Calculated properties

LiNSeTh (R-3m); r²SCANh; calculated energy gap: 2.53 eV
LaPt5 (P6/mmm); GGA-PBEsol; calculated energy gap: 0.00 eV [experiment: band gap = 0 eV (CaCu5 type, a metal, no gap)]
zinc-blende SZn (F-43m), +2% biaxial strain in the (001) plane; HSE; calculated energy gap: 3.32 eV [experiment: unstrained SZn (cubic, F-43m): band gap = 3.68 eV (298 K)]
AlRbSe2 (I-42d); DD-r²SCANH with spin-orbit coupling; calculated energy gap: 4.57 eV